Calculated properties

r2SCAN+rVV10 with HSE06 band edges run on film of orthorhombic Hf₃AlN(021) on tetragonal BaCu₂O₂(101) (remark: this method failed a lab check: a barrier's change between two metals on one substrate) finished: electron barrier height = 1.14 eV, hole barrier height = 1.44 eV
DFT-r2SCAN run on tetragonal Zr₃Ru₄Zn (P4/mmm) finished: Zr 4d partial density of states at the Fermi level per eV per Zr atom = 0.27, Ru 4d partial density of states at the Fermi level per eV per Ru atom = 0.39, Zn 3d partial density of states at the Fermi level per eV per Zn atom = 0.021